Compound & Symmetry & Functional & Remark & Highest zone-center phonon [cm⁻¹] \\
\hline
AgIn2SbTe2 & I-4m2 & r²SCAN+rVV10 & without LO-TO splitting & 181 \\